Calculations on ZrVO$_{4}$ (space group P2$_{1}$/c, no. 14) with r2SCAN+U yield an effective mass of electrons along the crystallographic c axis of 0.58 mₑ and an electron effective mass along [010] of 2.3 mₑ.
Calculations on CsRb$_{2}$Hg$_{2}$Br$_{7}$ (space group I4/mmm, no. 139) with r2SCAN+rVV10 yield a distance to the convex hull of 24 meV atom⁻¹, a cohesive energy per atom of 2.48 eV atom⁻¹, a calculated density of 4.92 g/cm³ and a spin-orbit-corrected formation energy per atom of -1.281 eV atom⁻¹.
Calculations on ordered Rb$_{0.5}$K$_{0.25}$Na$_{0.25}$Pb (space group Cmcm, no. 63) with r²SCAN yield a magnitude of the K quadrupole coupling constant of 1.41 MHz, a maximum potassium nuclear quadrupole resonance (NQR) frequency of 0.769 MHz, a principal EFG component V$_{zz}$ at the Na site of -1.49 ×10²¹ V/m², an EFG asymmetry (Na) of 0.03, a magnitude of the Na quadrupole coupling constant of 3.74 MHz and a maximum sodium nuclear quadrupole resonance (NQR) frequency of 1.87 MHz.
Calculations on Ti$_{8}$CoCu$_{3}$ (space group P4/mmm, no. 123) with r²SCAN yield a g(E$_{F}$) of 0.54 per eV per atom.
With r²SCAN, we obtain for MgMn2AuN (space group P4/mmm) an ε$_{2}$ at 0.5 eV excluding the intraband (Drude) term of 33, an ε$_{2}$ at 0.75 eV excluding the intraband (Drude) term of 27, an ε$_{2}$ at 1 eV excluding the intraband (Drude) term of 20, an ε$_{2}$ at 1.25 eV excluding the intraband (Drude) term of 10, an ε$_{2}$ at 1.5 eV excluding the intraband (Drude) term of 9.7 and an ε$_{2}$ at 2 eV excluding the intraband (Drude) term of 12.
With r2SCAN+rVV10, we obtain for the Mössbauer signal from 119Sn nuclei in SrIn$_{2}$SnBi$_{2}$ (space group Pmc2$_{1}$, no. 26) a Sn IS vs. CaSnO$_{3}$ or SnO$_{2}$ of 2.72 mm/s, a tin quadrupole splitting Δ of -0.55 mm/s, a principal EFG component V$_{zz}$ at the Sn site of 6.64 ×10²¹ V/m² and an EFG asymmetry (Sn) of 0.05.
With HSE, we obtain for MgSn(AsO$_{4}$)$_{2}$ (space group C2/m, no. 12) an ε$_{∞}$ of 3.12, a n of 1.77, a Δn of 0.046, a sub-gap reflectivity R of 0.077 and an α$_{el}$ of 14.5 Å³ per formula unit.
Calculations on Cs$_{2}$Ce$_{2}$O$_{5}$ (space group C2/m, no. 12) with r²SCAN yield an electron effective mass along [010] of 11 mₑ.
With r²SCAN, we obtain for Ti$_{2}$AuSn (space group P4/mmm, no. 123) an E$_{form}$ of -0.45 eV atom⁻¹.
With r²SCAN, we obtain for YbNi2Si2 (space group I4/mmm) a Ni–Si nearest-neighbor distance of 2.28 Å and an Yb–Si nearest-neighbor distance of 3.03 Å.
With r2SCAN + SOC, we obtain for n-type carriers in CsSnPS$_{4}$ (space group Pnma, no. 62) a thermopower at 600 K for a doping level of 1e+18 cm⁻³ of -675 μV/K, a thermopower at 600 K for a doping level of 1e+19 cm⁻³ of -477 μV/K, a thermopower at 600 K for a doping level of 1e+20 cm⁻³ of -279 μV/K and a thermopower at 600 K for a doping level of 1e+21 cm⁻³ of -89 μV/K.
With r²SCAN, we obtain for RbKPuO$_{4}$ (space group Cmcm, no. 63) a distance to the convex hull of 0.0 meV atom⁻¹, a cohesive energy per atom of 4.78 eV atom⁻¹, a calculated density of 5.68 g/cm³ and a spin-orbit-corrected formation energy per atom of -2.539 eV atom⁻¹.
With r²SCAN, we obtain for Y$_{2}$RuZn$_{6}$ (space group P$\bar{3}$m1, no. 164) a volume-normalised absorption cross-section of a small spherical particle in water over 400–700 nm of 14 μm²/μm³ and a volume-normalised absorption cross-section of a small spherical particle in water over 700–1350 nm of 4.7 μm²/μm³.
With optB88-vdW, we obtain for Cu$_{4}$Ni$_{2}$Sn$_{3}$Sb$_{3}$ (space group R32, no. 155) a calculated band gap E$_{g}$ of 0.00 eV.
With r2SCAN with HSE06 band edges, we obtain for InP(001) covered by Ga (remark: this method failed a lab check: a barrier's change between two contacts on one III–V crystal; this method failed a lab check: a barrier's change between two nitrides or other such compounds on Si or Ge) an electron barrier height of 0.389 eV and a hole barrier height of 0.947 eV. Experiment gives Ga on InP a Schottky barrier for electrons of 0.6 eV (single crystal, (110) face, n-type, clean UHV-cleaved surface, I-V).
Calculations on Cs2SnVCl6 (space group Fm-3m) with r2SCAN+U+rVV10 yield an E$_{form}$ of -1.78 eV atom⁻¹.